[DFT-r2SCAN] Hf4MoAu3 (P4/mmm): volume of the unit cell (Z = 1) = 152.9 Å³
[TM] Sn7Si (P-4m2): volume of the unit cell = 259.9 Å³, number of formula units Z = 1, volume per atom = 32.49 Å³